DFT results

At the HSE06 level, Cl2 Cr1 F1 In1 [P4/mmm, #123] shows a maximum magnitude of the atomic-sphere moment μ(Cr) of 3.09 Bohr magnetons.